Simulation summary

SrHSI in P63mc | PBEsol | lowest zone-centre optic mode frequency (negative when imaginary): 39.11 cm-1 | average electronic part of the relative permittivity: 3.719 | isotropically averaged refractive index n(λ → ∞): 1.929 | birefringence n_∥ − n_⊥ relative to the optic axis: -0.023
AlAg3Ba2Ge4 in P-4m2, no. 115 | r2SCAN | principal component of the electric field gradient at the barium site: 3.54 ×10²¹ V/m² | quadrupole asymmetry parameter for barium: 0.77 | size of the Ba NMR quadrupolar coupling C_Q: 20.2 MHz | highest ν_NQR(Ba): 11.1 MHz | principal component of the electric field gradient at the aluminum site: -0.96 ×10²¹ V/m² | quadrupole asymmetry parameter for aluminum: 0.00
V3ZrC4 in Pm-3m, no. 221, constrained to the TaV3C4 lattice | PBEsol | lowest zone-centre optic mode frequency (negative when imaginary): 197.4 cm-1
CuAgCo2(100) slab in I4/mmm, no. 139, 5.3 Å slab | vdW-DF | theoretical band-gap energy: 0.00 eV
Y2LiNaTe4 in P2/m, no. 10 | r2SCAN+rVV10 | average electron effective mass: 0.46 m₀
danburite (CaSi2B2O8), T = 300 K | r2SCAN | cubic force at classical thermal amplitudes (% of harmonic): 12 | percentage contribution of four-phonon processes to the scattering of heat-carrying phonons: 7 | percentage of κ_lat carried by phonon coherences: 9
SnHgK2Te4 in I-42m, no. 121 | LDA | lowest zone-centre optic mode frequency (negative when imaginary): 22.73 cm-1
FeBe12 in I4/mmm | r2SCAN | electron occupation of the 3d subshell per iron atom: 6.7 | mean energy of the filled iron 3d states measured from the Fermi level: -2.49 eV